Computed values

formula & space group & system & theory & lowest optical phonon frequency at Γ (imaginary shown as negative) [1/cm] \\
\hline
ordered Sr$_{0.75}$Ca$_{0.25}$Se$_{2}$ & P2 & - & SG4 & 49.13 \\
Sn$_{3}$Cd$_{2}$O$_{8}$ & C2/m & - & PBEsol & 87.99 \\
PbCd2ZnSe4 & Pm & +2.4% biaxial strain in the (001) plane & HSE06 & 23.41 \\